First-principles data

Q: What does HSE06 with spin–orbit coupling give for CB electrons in Ba6Mg7H26 (space group Immm)?
A: The Seebeck coefficient at 900 K (doping 1e+18 per cm³) is -657 μV/K, the Seebeck coefficient at 900 K (doping 1e+19 per cm³) is -459 μV/K, the Seebeck coefficient at 900 K (doping 1e+20 per cm³) is -260 μV/K and the Seebeck coefficient at 900 K (doping 1e+21 per cm³) is -74 μV/K.

Q: What does PBE0 give for BaLu2O4 (space group Pnma)?
A: The electronic permittivity is 3.85, the lowest optical vibration at Γ is 50 cm⁻¹ and the highest vibration at Γ, with the longitudinal shift is 585 cm⁻¹.

Task: estimate the r²SCAN+rVV10 with HSE06 band edges result for the FeB-type ZrGe(010)/monoclinic AlGa3N4(010) [wurtzite (11-20)] contact (remark: this method failed a lab check: a barrier's change between two metals on one substrate).
Answer: electron barrier 1.12 eV and hole barrier 2.61 eV

Task: estimate the r2SCAN result for Sr3Sm2UN6 (space group C2/m) (remark: 4f levels left out).
Answer: energy above hull 0.0 meV/atom and density 7.31 g/cm³

Measurements on AlAsO4 (alarsite, P3121) find a density of 3.32 g/cm³.
Q: What does HSE06 give for AlAsO4 (space group F-43m)?
A: The density is 2.319 g/cm³, the mean distance to the nearest neighbour is 1.665 Å, the lattice constant a is 7.804 Å and the mean distance from the As site to its 4 nearest neighbours is 1.652 Å.

Q: What does r²SCAN+rVV10 give for Ge3(BF4)F5 (space group P2_1/c)?
A: The mean electron mass is 5.70 electron masses.

Q: What does r²SCAN with HSE06 band edges give for the Mg self-interstitial (Mg_i) in Mg2HfO4 (space group C2/m)?
A: The unpaired electrons (charge +2) is 0.00, the unpaired electrons (charge +1) is 1 and the unpaired electrons (charge 0) is 0.00.

Q: What does r²SCAN+rVV10 give for Na3ScBr6 (space group P-31c)?
A: The rms displacement along one axis at 0 K (Na) is 0.077 Å, the rms displacement along one axis at 0 K (Sc) is 0.052 Å and the rms displacement along one axis at 0 K (Br) is 0.056 Å.